SnC6Si [#38], [010] axis strained uniaxially by -2% by mBEEF (remark: doubtful: the cells may differ in a second way, such as a distortion that only some of them made, so their differences needn't come from the stated change) -> optical constant n at 193 nm 1.017, imaginary refractive index (193 nm) 0.992